DFT results

[DFT-r2SCAN] SrLaAu2P2 (P-3m1): min. optical phonon freq. at Γ (imag. as negative) = 65.34 cm⁻¹
[DFT-PBEsol] MgMnPt4Au2N2 (I4/mmm), lattice fixed to that of MgMnNi4Au2N2: min. optical phonon freq. at Γ (imag. as negative) = -93.58 cm⁻¹
[DFT-PBEsol] ordered Ga0.4Al0.6N (I4/mmm), +2.4% shear deformation between [110] and [001]: min. optical phonon freq. at Γ (imag. as negative) = 136.4 cm⁻¹, direction-averaged lattice contribution to the thermal conductivity at 300 K = 22.18 W/m·K, lattice thermal conductivity perpendicular to the c axis at 300 K = 24.35 W/m·K, κ_l,avg (300 K, no isotope scattering) = 22.29 W/m·K
[DFT-PBEsol] chalcopyrite CuInTe2, (110) plane strained biaxially by -1.5%, remaining dimensions unchanged: min. optical phonon freq. at Γ (imag. as negative) = 44.08 cm⁻¹
[r2SCAN+D3(BJ)] Cs3RbTe2 (P-4m2), +0.75% biaxial strain in the (001) plane: min. optical phonon freq. at Γ (imag. as negative) = 36.94 cm⁻¹, average ε_∞ = 3.293, long-wavelength refractive index n_∞ averaged over polarisation directions = 1.815, birefringence Δn (n_e − n_o) = -0.003
[DFT-PBEsol] ordered PbMgSe0.5S0.5Te (Pm): min. optical phonon freq. at Γ (imag. as negative) = 36.78 cm⁻¹
[MACE-MPA-0 (machine-learned potential)] Lu3CuO6 (P-1): min. optical phonon freq. at Γ (imag. as negative) = 80.83 cm⁻¹
[DFT-HSE06] Mg2NiAu3 (R-3m): min. optical phonon freq. at Γ (imag. as negative) = -30.58 cm⁻¹
[rVV10] C24H20O4 (P21/c): min. optical phonon freq. at Γ (imag. as negative) = 40.65 cm⁻¹
[HSE03+SOC] Cs2KRbSe2 (P-4m2): min. optical phonon freq. at Γ (imag. as negative) = 36.79 cm⁻¹
[DFT-r2SCAN] BaHBrCl (Pm): min. optical phonon freq. at Γ (imag. as negative) = 46.73 cm⁻¹, average ε_∞ = 2.988, long-wavelength refractive index n_∞ averaged over polarisation directions = 1.729
[PET-OMat-S+D3(BJ) (machine-learned potential)] Cd6TeS5 (Cm): min. optical phonon freq. at Γ (imag. as negative) = 37.75 cm⁻¹
[HISS+SOC] ZnInAlTe4 (I-4): min. optical phonon freq. at Γ (imag. as negative) = 59.28 cm⁻¹
[r2SCAN+D3(BJ)] BiHBr2 (P6_3/mmc): min. optical phonon freq. at Γ (imag. as negative) = -94.39 cm⁻¹
[MACE-MPA-0 (machine-learned potential)] CaLaPdAu (Amm2): min. optical phonon freq. at Γ (imag. as negative) = 59.34 cm⁻¹
[DFT-PBEsol] Pd2Sn3 (P-3m1): min. optical phonon freq. at Γ (imag. as negative) = 53.78 cm⁻¹
[DFT-r2SCAN] Sc2N (P6_3mc), (11-20) plane strained biaxially by +3.6%, remaining dimensions unchanged: min. optical phonon freq. at Γ (imag. as negative) = 46.45 cm⁻¹
[SOGGA] Hf3TaC (Pm-3m): min. optical phonon freq. at Γ (imag. as negative) = 108.7 cm⁻¹
[DFT-PBEsol] BaCdBiF (P4/nmm): min. optical phonon freq. at Γ (imag. as negative) = 16.14 cm⁻¹
[DFT-PBEsol] Hf3Zn2In (P4/mmm), -0.5% uniaxial strain along [001]: min. optical phonon freq. at Γ (imag. as negative) = 63.63 cm⁻¹
[PET-OMat-S (machine-learned potential)] InGa5Sb6 (P3m1): min. optical phonon freq. at Γ (imag. as negative) = 25.43 cm⁻¹
[AM05+SOC] CaMg2H6 (P4/mmm): min. optical phonon freq. at Γ (imag. as negative) = 155.9 cm⁻¹
[DFT-PBEsol] Ga6N2P3As (P3m1), (0001)-plane biaxial strain: +3%: min. optical phonon freq. at Γ (imag. as negative) = 43.54 cm⁻¹
[PET-OMat-S (machine-learned potential)] Pb3Ge5 (Amm2) (remark: doubtful: it relaxed to a cell whose proportions differ from the given one's by over 8%): min. optical phonon freq. at Γ (imag. as negative) = 15.42 cm⁻¹
[PET-OMAD-S (machine-learned potential)] Zr2TaRu6Al3 (Cmmm), on the lattice of Zr2TaRu6In3: min. optical phonon freq. at Γ (imag. as negative) = 88.22 cm⁻¹
[DFT-r2SCAN] ordered GaSb0.75As0.25 (R3m): min. optical phonon freq. at Γ (imag. as negative) = 40.41 cm⁻¹, direction-averaged lattice contribution to the thermal conductivity at 300 K = 20.76 W/m·K, lattice thermal conductivity perpendicular to the c axis at 300 K = 21.82 W/m·K, κ_l,avg (300 K, no isotope scattering) = 21.19 W/m·K [lab value: GaSb0.75As0.25 (alloy, F-43m): thermal conductivity = 0.058 W/(cm K) (ceramic, 300 K, total, hot pressed)]
[DFT-r2SCAN] NiAu (P4/nmm), P = 6 GPa: min. optical phonon freq. at Γ (imag. as negative) = 79.83 cm⁻¹
[PET-OMat-S (machine-learned potential)] TiFeNiAl (F-43m): min. optical phonon freq. at Γ (imag. as negative) = 206.9 cm⁻¹
[DFT-r2SCAN] Hf3Si2 (P4/mbm), -0.5% biaxial strain in the (001) plane: min. optical phonon freq. at Γ (imag. as negative) = 100.4 cm⁻¹
[DFT-PBEsol] VW3 (P4/mmm): min. optical phonon freq. at Γ (imag. as negative) = 154.3 cm⁻¹, 300 K lattice-scattering resistivity in the basal plane = 4.158 micro-ohm cm, c-axis resistivity due to electron-phonon scattering at 300 K = 4.138 micro-ohm cm, electron-phonon coupling constant λ = 0.173, conduction-electron mean free path at 300 K = 24.91 nm
[optB88-vdW] SrAgBi (P6_3/mmc): min. optical phonon freq. at Γ (imag. as negative) = -39.82 cm⁻¹
[rVV10] GeS2 (P2_1/c), lattice fixed to that of SiS2: min. optical phonon freq. at Γ (imag. as negative) = 61.25 cm⁻¹